{"formula": "CsMg4P3", "sg": "No. 123", "case": "(1 0 0) slab, against: water", "xc": "r²SCAN+rVV10", "surface semilocal ionisation energy [eV]": 5.13, "surface semilocal electron affinity [eV]": 3.44}